LDA predicts that Mn2RuAl3 (P4/mmm) (remark: another spin order may be lower) has a net magnetic moment of 4.0 μB/formula unit.
GGA-PBEsol gives Zn2RhGd3 (P4/mmm, #123) (remark: another spin order may be lower) a magnetic moment per formula unit of 21.74 μB.
r2SCAN+rVV10 gives GaScN2 (Pmc21, #26) a magnetic moment of 0.00 μB/formula unit.
r²SCAN gives Tm3AsSe2 (Immm, #71) (remark: 4f moments left out) a total magnetic moment of 0.00 μB/formula unit.